First-principles data

ordered Ga$_{0.2}$Al$_{0.8}$As (I-4m2); PBEsol; K$_0$: 72 GPa
C$_{14}$H$_{30}$N$_2$O$_{14}$ (P-1); r2SCAN+rVV10; energy above the convex hull: 148 meV atom⁻¹; cohesive energy (E$_{coh}$): 4.42 eV/atom; calculated density: 1.59 g/cm³
MgPb$_3$S$_3$Se (R3m); BEEF-vdW; conduction-band effective mass: 0.29 m₀
MnIn(BO$_3$)$_2$ (P-1); r2SCAN + spin-orbit coupling; MAE/V: 1.12 MJ/m³; MAE: 0.69 meV per magnetic atom
CrP$_2$O$_7$ (C2/c); r2SCAN+U; occupation n_3d per Cr atom: 3.9; occupied Cr 3d band center relative to the valence band maximum: -3.16 eV; occupation n_3p per P atom: 1.1; occupied P 3p band center relative to the valence band maximum: -5.73 eV; occupation n_2p per O atom: 4.9; occupied O 2p band center relative to the valence band maximum: -3.35 eV
amorphous Fe59Co21Hf20; r²SCAN (remark: a learned potential made the glass); mass density (ρ): 9.92 g/cm³
marcasite-type FeSe$_2$ (Pnnm), external pressure of 8 GPa; TPSSh; computed minimum direct band gap: 1.955 eV
C7H14N2O4 (P-1); r2SCAN+rVV10; hole effective mass at 19° from the c axis: 14 m₀; hole effective mass at 4° from the a axis: 39 m₀
Ca4PdPt (P4/mmm); r²SCAN; average atomic basin volume of calcium from Bader analysis: 17.0 Å3; average atomic basin volume of palladium from Bader analysis: 50.4 Å3; average atomic basin volume of platinum from Bader analysis: 51.8 Å3
ordered CdS$_{0.8}$Te$_{0.2}$ (P3m1), in the unit cell of Hg$_5$S$_4$Te; PBEsol (remark: without LO-TO splitting); highest optical phonon frequency at Γ: 283 cm^-1
LaScMgIn (F-43m); r²SCAN; plasma frequency ω$_p$: 2.50 eV; v$_F$,rms: 2.86 ×10⁵ m/s; bulk resistivity × electron mean free path: 23.6 ×10⁻¹⁶ Ω m²
Ni$_7$Pt (Fm-3m); r²SCAN; F$_{vib}$(50 K): 36 meV atom⁻¹; F$_{vib}$(100 K): 33 meV atom⁻¹; F$_{vib}$(200 K): 19 meV atom⁻¹; F$_{vib}$(298 K): -6 meV atom⁻¹; F$_{vib}$(600 K): -126 meV atom⁻¹; F$_{vib}$(1000 K): -344 meV atom⁻¹
Zr2Se2S (C2/m); r²SCAN; density of electronic states at ε$_F$: 0.50 per eV per atom
Rb$_3$CoH$_6$ (Fm-3m), (111)-plane biaxial strain: -1.2%; TASK; photon energy at which the absorption coefficient reaches 10 μm⁻¹: 5.304 eV; R at 589 nm: 7.392 %; n at 589 nm: 1.747; optical constant k at λ = 589 nm: 0.000; n at 193 nm: 1.329; optical constant k at λ = 193 nm: 1.622
InScY4Sb6 (Cm); PBEsol; K$_0$: 46 GPa
LiTlCl2 (Cmcm); PBEsol; cell volume per atom: 24.8 Å3/atom